Computed values

formula	space group	functional	highest Γ-point phonon frequency without LO–TO splitting (HSE06) [cm^-1]	band strength A of the most intense infrared absorption with the HSE06 hybrid functional [km/mol per formula unit]	volume-normalized sum of all IR mode intensities calculated with HSE06 [km/mol per Å³]	fraction of the total IR intensity in the strongest line (HSE06) [%]	HSE06 frequency of the most intense IR mode [cm^-1]
K4RuF6	R-3c	HSE06	426	466	8.97	28	373